Calculated properties

Crystal; Symmetry; Case; Method; Result
NbPt7; C2/m; -; DFT (r2SCAN); "shear modulus 92.8 GPa; Young's modulus 250 GPa; Poisson ratio 0.35; density 19.6 g/cm³; hydrostatic bulk modulus 269 GPa; universal anisotropy index 0.49"
PtIn₆Bi₂; P6̄2m; -; hybrid DFT (HSE06); computed band gap 0.00 eV
TiTaPtAl₃; Amm2; -; MACE-MPA-0 (machine-learned potential); bulk modulus 162 GPa
vanadium diphosphide; C2/m; (001) slab, outermost layer P, subsurface V; DFT (r2SCAN); work function 5.22 eV